Calculations on La3Ni2Si7 [Cmmm] with r²SCAN yield an energy above hull of 136 meV/atom, a cohesive energy of 5.08 eV/atom, a states at Fermi level of 0.31 per eV per atom, an unenhanced Sommerfeld coefficient of 8.9 mJ/(mol K²) and a density of 5.43 g/cm³.

With r²SCAN, we obtain for Sc2Ru5GeSi2 [P4/mbm] an energy above hull of 13 meV/atom, a cohesive energy of 6.00 eV/atom, a states at Fermi level of 0.43 per eV per atom, an unenhanced Sommerfeld coefficient of 10.0 mJ/(mol K²) and a density of 8.15 g/cm³.

Calculations on HfFeP [P-62m] with r²SCAN yield an energy above hull of 0.0 meV/atom, a cohesive energy of 5.78 eV/atom, a states at Fermi level of 0.28 per eV per atom, an unenhanced Sommerfeld coefficient of 1.98 mJ/(mol K²), a density of 10.49 g/cm³ and a formation energy with spin-orbit coupling of -0.976 eV/atom.

Calculations on La2MgGeN [P4/mmm] with r²SCAN yield an energy above hull of 99 meV/atom, a cohesive energy of 4.59 eV/atom, a states at Fermi level of 0.49 per eV per atom, an unenhanced Sommerfeld coefficient of 5.80 mJ/(mol K²) and a density of 5.77 g/cm³.

With r2SCAN+U, we obtain for CrWF6 [R-3] an isochoric heat capacity (50 K) of 28.8 J/(mol K), an isochoric heat capacity (100 K) of 76.0 J/(mol K), an isochoric heat capacity (200 K) of 134.4 J/(mol K), an isochoric heat capacity (298 K) of 162.4 J/(mol K), an isochoric heat capacity (600 K) of 188.8 J/(mol K) and an isochoric heat capacity (1000 K) of 195.2 J/(mol K).

With r2SCAN+U, we obtain for BaMn2CmO6 [P4/mmm] an energy above hull of 32 meV/atom, a states at Fermi level of 0.09 per eV per atom, an unenhanced Sommerfeld coefficient of 0.26 ×10⁻⁴ k_B/K per atom, a density of 8.33 g/cm³, a net moment of 0.00 μB per formula unit and a formation energy with spin-orbit coupling of -2.670 eV/atom.

Calculations on TiSn2Se6 [P-31m] with PBEsol+DMFT yield an electronic heat capacity coefficient γ of 2.070 mJ/(mol K²).

With r²SCAN, we obtain for SrRuO3 [P21/m] an isochoric heat capacity (50 K) of 15.5 J/(mol K), an isochoric heat capacity (100 K) of 42.0 J/(mol K), an isochoric heat capacity (200 K) of 79.0 J/(mol K), an isochoric heat capacity (298 K) of 98.0 J/(mol K), an isochoric heat capacity (600 K) of 116.5 J/(mol K) and an isochoric heat capacity (1000 K) of 121.5 J/(mol K).

With r²SCAN, we obtain for SmPdAl [Pnma] an energy above hull of 0.0 meV/atom, a states at Fermi level of 0.47 per eV per atom, an unenhanced Sommerfeld coefficient of 3.30 mJ/(mol K²) and a density of 7.65 g/cm³.

Calculations on melt-quenched amorphous Co-B-Ti (22 at.% B and 12 at.% Ti, balance Co) with r²SCAN (remark: a learned potential made the glass) yield a vibrational entropy at 300 K of 2.91 k_B per atom and a zero-point energy of 51.1 meV/atom.

Calculations on Sc2Ru3Ir [R-3m] (on the lattice of Sc2Fe3Ir) with PBEsol+DMFT yield an electronic heat capacity coefficient γ of 11.634 mJ/(mol K²).

With r²SCAN, we obtain for SrAl2Ge2 [P-3m1] an isochoric heat capacity (50 K) of 31.0 J/(mol K), an isochoric heat capacity (100 K) of 72.0 J/(mol K), an isochoric heat capacity (200 K) of 105.5 J/(mol K), an isochoric heat capacity (298 K) of 115.0 J/(mol K), an isochoric heat capacity (600 K) of 122.0 J/(mol K) and an isochoric heat capacity (1000 K) of 124.0 J/(mol K).

With PBEsol+DMFT, we obtain for a film, in (100) orientation, of CrP (t ≈ 9 Å, outermost Cr atoms replaced with Mo) an electronic heat capacity coefficient γ of 6.018 mJ/(mol K²).

With r²SCAN, we obtain for Ni3Sn a volume change on forming from the elements of -15.2 %, a heat of formation of -61.2 kJ/mol, an energy above competing phases of 2.92 kJ/mol, a Young's modulus of 198 GPa, a bulk modulus of 187 GPa and a shear modulus of 75 GPa.

Calculations on Nb2ZnAl3 [P63/mmc] with PBEsol+DMFT yield an electronic heat capacity coefficient γ of 4.626 mJ/(mol K²).

Calculations on Ca3AuZn8 [R3m] with r²SCAN yield an energy above hull of 108 meV/atom, a cohesive energy of 2.05 eV/atom, a states at Fermi level of 0.37 per eV per atom, an unenhanced Sommerfeld coefficient of 10.4 mJ/(mol K²), a density of 6.41 g/cm³ and a formation energy with spin-orbit coupling of -0.268 eV/atom.

With r²SCAN, we obtain for Ag2Zn5Ga [I4mm] an energy above hull of 86 meV/atom, a cohesive energy of 1.94 eV/atom, a states at Fermi level of 0.22 per eV per atom, an unenhanced Sommerfeld coefficient of 4.08 mJ/(mol K²) and a density of 8.31 g/cm³.

With r²SCAN, we obtain for IrGaSn [I4/mmm] an energy above hull of 58 meV/atom, a cohesive energy of 4.75 eV/atom, a states at Fermi level of 0.34 per eV per atom, an unenhanced Sommerfeld coefficient of 2.40 mJ/(mol K²), a density of 10.86 g/cm³ and a formation energy with spin-orbit coupling of -0.326 eV/atom.

Calculations on Li5Sr2Mg2O2F9 [P21/m] with r2SCAN, harmonic yield a vibrational entropy at 298 K by r2SCAN of 400 J/(mol K), a highest phonon at Γ without the LO shift by r2SCAN of 696 cm⁻¹, a most imaginary phonon (negative, or 0 if there is none) by r2SCAN of 0 cm⁻¹, a lowest optical phonon at Γ (negative if imaginary) by r2SCAN of 22 cm⁻¹, a mean phonon frequency by r2SCAN of 308 cm⁻¹ and a zero-point energy by r2SCAN of 57.2 meV per atom.

With r²SCAN, we obtain for LaPt4Ga6 [P-6m2] an energy above hull of 8 meV/atom, a cohesive energy of 4.81 eV/atom, a states at Fermi level of 0.37 per eV per atom, an unenhanced Sommerfeld coefficient of 9.7 mJ/(mol K²), a density of 11.68 g/cm³ and a formation energy with spin-orbit coupling of -0.824 eV/atom.

With PBEsol+DMFT, we obtain for Co8AlB3 [P422] an electronic heat capacity coefficient γ of 117.47 mJ/(mol K²).

With r²SCAN, we obtain for Pd4Au2Ga [P1] an energy above hull of 44 meV/atom, a cohesive energy of 4.02 eV/atom, a states at Fermi level of 0.33 per eV per atom, an unenhanced Sommerfeld coefficient of 5.46 mJ/(mol K²), a density of 13.48 g/cm³ and a formation energy with spin-orbit coupling of -0.299 eV/atom.

Calculations on Zr4BN [Imma] with r²SCAN yield an energy above hull of 51 meV/atom, a cohesive energy of 6.53 eV/atom, a states at Fermi level of 0.34 per eV per atom, an unenhanced Sommerfeld coefficient of 4.74 mJ/(mol K²) and a density of 6.12 g/cm³.

Calculations on La2CoHfO6 [P21/c] with r2SCAN+U yield a vibrational entropy (50 K) of 18 J/(mol K), a vibrational entropy (100 K) of 65 J/(mol K), a vibrational entropy (200 K) of 159 J/(mol K), a vibrational entropy (298 K) of 235 J/(mol K), a vibrational entropy (600 K) of 392 J/(mol K) and a vibrational entropy (1000 K) of 515 J/(mol K).

With r²SCAN, we obtain for Sr2PdIn6 [P-3m1] an energy above hull of 77 meV/atom, a cohesive energy of 2.95 eV/atom, a states at Fermi level of 0.47 per eV per atom, an unenhanced Sommerfeld coefficient of 9.90 mJ/(mol K²) and a density of 6.80 g/cm³.

Calculations on CsAg3VS4 [P-43m] with r2SCAN+rVV10 yield an energy above hull of 104 meV/atom, a cohesive energy of 3.69 eV/atom, a states at Fermi level of 0.09 per eV per atom, an unenhanced Sommerfeld coefficient of 1.80 mJ/(mol K²) and a density of 4.31 g/cm³.

Calculations on MnFe [P4/mmm] with LDA yield a mean linear thermal expansion coefficient at 300 K of 8.750 10⁻⁶/K, a mean Grüneisen parameter at 300 K of 2.216, a heat capacity at constant pressure at 300 K of 48.62 J/(mol K) and an entropy at 298.15 K of 54.58 J/(mol K).

With r²SCAN, we obtain for TaIrAu [Imm2] an energy above hull of 64 meV/atom, a cohesive energy of 6.54 eV/atom, a states at Fermi level of 0.44 per eV per atom, an unenhanced Sommerfeld coefficient of 3.09 mJ/(mol K²), a density of 19.47 g/cm³ and a formation energy with spin-orbit coupling of -0.391 eV/atom.

With r²SCAN, we obtain for Ce2Pt3ZnSi4 [P-4m2] an energy above hull of 0.0 meV/atom, a cohesive energy of 5.56 eV/atom, a states at Fermi level of 0.56 per eV per atom, an unenhanced Sommerfeld coefficient of 13.3 mJ/(mol K²), a density of 9.70 g/cm³ and a formation energy with spin-orbit coupling of -1.047 eV/atom.

With r²SCAN, we obtain for Ti3GaB4 [Pmmm] an energy above hull of 67 meV/atom, a cohesive energy of 6.11 eV/atom, a states at Fermi level of 0.29 per eV per atom, an unenhanced Sommerfeld coefficient of 5.44 mJ/(mol K²) and a density of 5.24 g/cm³.

With r²SCAN, we obtain for Ti2TaFe3 [P4/mmm] an energy above hull of 31 meV/atom, a cohesive energy of 5.38 eV/atom, a states at Fermi level of 0.49 per eV per atom, an unenhanced Sommerfeld coefficient of 6.96 mJ/(mol K²), a density of 9.09 g/cm³ and a formation energy with spin-orbit coupling of -0.161 eV/atom.

With r²SCAN, we obtain for SrC2O2N2 [R3c] a vibrational entropy (50 K) of 12.6 J/(mol K), a vibrational entropy (100 K) of 36.4 J/(mol K), a vibrational entropy (200 K) of 79.1 J/(mol K), a vibrational entropy (298 K) of 113.4 J/(mol K), a vibrational entropy (600 K) of 195.3 J/(mol K) and a vibrational entropy (1000 K) of 270.9 J/(mol K).